| Compound | Symmetry | Method | Remark | ΔEf [eV atom⁻¹] |
|---|---|---|---|---|
| CaMnF6 | R-3m | r2SCAN+rVV10 | - | -3.3 |
| Ir2 Y3 Zn1 | P4/mmm, No. 123 | MACE-MPA-0 (machine-learned potential) | - | -0.7 |
| Mg3Mn3Se2Te4 | P3m1 | vdW-DF | doubtful: it includes the strain energy of another functional's geometry | -0.7 |
| VTeS2 | P2/m | r2SCAN+rVV10 | - | -0.7 |
| Al4 C2 Si1 | Fd3̄m, No. 227 | r2SCAN | - | -0.1 |
| Te4 Zr3 | R3̄m, No. 166 | PET-OMat-S (machine-learned potential) | doubtful: it includes the strain energy of another functional's geometry | -0.7 |
| Cu2 O6 Se1 | P1̄, No. 2 | r2SCAN+rVV10 | - | -0.6 |
| Al3 Au1 Cu2 Sc2 Zr1 | Amm2, No. 38 | LDA | doubtful: it includes the strain energy of another functional's geometry | -0.5 |